DFT results

According to DFT-r2SCAN, FeIr₄Mn₃ in Pmmm, No. 47 has an energy above hull of 30 meV/atom, a cohesive energy of 5.73 eV/atom, a states at Fermi level of 0.66 per eV per atom, an unenhanced Sommerfeld coefficient of 12.40 mJ/(mol K²), a density of 15.2 g/cm³ and a formation energy with spin-orbit coupling of -0.375 eV/atom.
At the DFT-r2SCAN level, GaHfPdRh in I4̄m2, No. 119 shows an energy above hull of 38 meV/atom, a cohesive energy of 5.53 eV/atom, a states at Fermi level of 0.13 per eV per atom, an unenhanced Sommerfeld coefficient of 1.28 mJ/(mol K²), a density of 12.16 g/cm³ and a formation energy with spin-orbit coupling of -0.848 eV/atom.
At the DFT-r2SCAN level, As₂CaNi in I4̄m2, No. 119 shows an energy above hull of 56 meV/atom, a cohesive energy of 3.87 eV/atom, a states at Fermi level of 0.50 per eV per atom, an unenhanced Sommerfeld coefficient of 4.68 mJ/(mol K²) and a density of 5.34 g/cm³.
According to DFT-r2SCAN, La₅Si₃Zn in P6̄2m, No. 189 has an energy above hull of 102 meV/atom, a cohesive energy of 4.47 eV/atom, a states at Fermi level of 0.71 per eV per atom, an unenhanced Sommerfeld coefficient of 15.12 mJ/(mol K²) and a density of 5.65 g/cm³.
At the DFT-r2SCAN level, Ge₂InY₅ in I4/mcm, No. 140 shows an energy above hull of 9 meV/atom, a cohesive energy of 4.64 eV/atom, a states at Fermi level of 0.52 per eV per atom, an unenhanced Sommerfeld coefficient of 9.76 mJ/(mol K²) and a density of 5.48 g/cm³.
According to DFT-r2SCAN, GaHfIr₂ in P4/mmm, No. 123 has an energy above hull of 63 meV/atom, a cohesive energy of 6.68 eV/atom, a states at Fermi level of 0.33 per eV per atom, an unenhanced Sommerfeld coefficient of 3.12 mJ/(mol K²), a density of 16.84 g/cm³ and a formation energy with spin-orbit coupling of -0.800 eV/atom.
At the DFT-r2SCAN level, Au₈Cu₂V in C2/m, No. 12 shows an energy above hull of 52 meV/atom, a cohesive energy of 3.64 eV/atom, a states at Fermi level of 0.32 per eV per atom, an unenhanced Sommerfeld coefficient of 8.1 mJ/(mol K²), a density of 16.14 g/cm³ and a formation energy with spin-orbit coupling of -0.031 eV/atom.
According to r2SCAN+rVV10, Te₂V in R3̄m, No. 166 has an energy above hull of 138 meV/atom, a cohesive energy of 3.72 eV/atom, a states at Fermi level of 0.15 per eV per atom, an unenhanced Sommerfeld coefficient of 1.05 mJ/(mol K²), a density of 6.50 g/cm³ and a formation energy with spin-orbit coupling of -0.404 eV/atom.
According to DFT-r2SCAN, AuCuGaTi in F4̄3m, No. 216 has an energy above hull of 107 meV/atom, a cohesive energy of 3.99 eV/atom, a states at Fermi level of 0.46 per eV per atom, an unenhanced Sommerfeld coefficient of 4.32 mJ/(mol K²), a density of 10.45 g/cm³ and a formation energy with spin-orbit coupling of -0.294 eV/atom.
At the DFT-r2SCAN level, CuHfTi₄ in P4/mmm, No. 123 shows an energy above hull of 73 meV/atom, a cohesive energy of 4.83 eV/atom, a states at Fermi level of 0.95 per eV per atom, an unenhanced Sommerfeld coefficient of 13.44 mJ/(mol K²), a density of 7.02 g/cm³ and a formation energy with spin-orbit coupling of 0.003 eV/atom.
According to DFT-r2SCAN, Sc3Ru in Immm has an energy above hull of 34 meV/atom, a cohesive energy of 4.95 eV/atom, a states at Fermi level of 0.83 per eV per atom, an unenhanced Sommerfeld coefficient of 7.84 mJ/(mol K²) and a density of 4.81 g/cm³.
According to r2SCAN+U, Cr₅La₄O₁₅Sr in C2/m, No. 12 has an energy above hull of 27 meV/atom, a states at Fermi level of 0.50 per eV per atom, an unenhanced Sommerfeld coefficient of 29.5 mJ/(mol K²) and a density of 6.57 g/cm³.